Simulation summary

## strontium lanthanum aluminum oxide (Sr2LaAlO5) (Pbcm)
r2SCAN+U, at the ground state's structure results
estimated EC − E_5d(Ce³⁺): 0.60 eV

## Al2 Ca3 Hf2 O12 Si1 (I-42d)
PBEsol, at the ground state's structure results
estimated EC − E_5d(Ce³⁺): 0.80 eV

## O7 S3 Si2 Y4 (I41/amd)
PBEsol, at the ground state's structure results
estimated EC − E_5d(Ce³⁺): 0.21 eV

## YBeSiO4(OH) (P21/c)
r2SCAN+U, at the ground state's structure results
estimated EC − E_5d(Ce³⁺): 0.88 eV

## Ba2 H3 Lu1 O2 (Cccm)
r2SCAN+U, at the ground state's structure results
estimated EC − E_5d(Ce³⁺): 0.72 eV

## lutetium gallium oxide (Lu3Ga5O12) (Ia-3d)
r2SCAN+U, at the ground state's structure results
estimated EC − E_5d(Ce³⁺): -0.42 eV